DFT results

r²SCAN run on crystalline NbRe/HfO2, with 4.5 O/nm² at the interface (remark: a learned potential made the glass) finished: vacuum work function of the separated metal slab = 4.898 eV, work of separation W_sep without relaxation = 2.968 J m⁻²
r2SCAN shifted to the HSE06 gap run on Li3Ca2USe6 (space group C2/m) finished: calculated absorption onset relative to the band gap = 0.27 eV, direct-transition absorption onset at α = 10 × 10⁴ cm⁻¹ = 2.77 eV, direct contribution to the absorption coefficient at 589 nm = 0.00 per μm, theoretical maximum power conversion efficiency of a 0.5 μm thick solar cell from direct absorption = 10.4 %
r²SCAN run on Rb2AcReN4 (space group Pmn21) finished: energy separation between the two highest valence bands = 0.10 eV
PBEsol+DMFT run on MnFe6Co (space group I4/mmm) finished: highest long-lived on-site d-electron moment in the paramagnetic (PM) phase = 2.828 Bohr magnetons, largest instantaneous d-shell moment m_inst = 3.228 Bohr magnetons
r²SCAN run on HfGeS4 (space group I41/a) finished: orientationally averaged effective hole mass (harmonic average) = 0.631 mₑ
r²SCAN run on Co2CuAl3 (space group P4/mmm) finished: ΔH_f = -0.4 eV per atom
MACE-MPA-0 (machine-learned potential) run on Rb2Al2As2O (space group C2/m) finished: Hill-averaged shear modulus G_H = 20.32 GPa, aggregate Young's modulus Y (VRH) = 50.11 GPa, Poisson's ratio from the Hill-averaged bulk and shear moduli = 0.233, v_L (polycrystal) = 3.937 km s⁻¹, transverse acoustic velocity v_T in polycrystalline form = 2.322 km s⁻¹, elastic Debye temperature θ_D = 263.4 K
PBEsol+SOC run on HfAu3 (space group Pmmn) finished: electrical resistivity along the a axis at room temperature = 23 micro-ohm cm, ρ (I ∥ b) at room temperature = 16 micro-ohm cm, resistivity parallel to c at room temperature = 38 micro-ohm cm
HSE run on Y2Mo3O12 (space group Pba2), electrons as charge carriers finished: S at carrier concentration 1e+18 cm⁻³ and T = 600 K = -666 uV/K, S at carrier concentration 1e+19 cm⁻³ and T = 600 K = -468 uV/K, S at carrier concentration 1e+20 cm⁻³ and T = 600 K = -271 uV/K, S at carrier concentration 1e+21 cm⁻³ and T = 600 K = -86 uV/K
r²SCAN run on SrPb2HgF8 (space group Pmmm) finished: ΔH_f = -2.7 eV per atom
HSE run on Cs4OBrF (space group P21/m) finished: calculated smallest direct gap = 2.84 eV, calculated E_g (with SOC) = 2.77 eV
r²SCAN run on ThNi2B2C (space group I4/mmm), (101) face, half a layer of Th termination above Ni finished: scalar surface stress ½ Tr f (positive if tensile) = 1.3 N/m